DFT results

Calculations on ZrGa$_2$ [Imma] with r2SCAN yield a density of 7.33 g/cc, a formation energy with respect to competing phases of -19 meV atom⁻¹, a cohesive energy of 4.43 eV per atom and a density of states at the Fermi level of 0.15 per eV per atom.